Computed values

DFT (r2SCAN) run on Fe2Co4GaSi (R-3m) finished: cell volume V (hexagonal axes, 24 atoms) = 268.1 Å³
DFT (PBEsol) run on Ru2As2TeSe (P-1) finished: volume of the unit cell = 223.0 Å³, number of formula units Z = 2
DFT (r2SCAN) run on Hg2Zn4SSe5 (Cm) finished: cell volume V = 582.9 Å³, number of atoms in the cell = 24, volume per atom = 24.29 Å³
r²SCAN+U+rVV10 run on TlAgFeCl5 (C2/c) finished: cell volume = 881.9 Å³, number of atoms in the cell = 32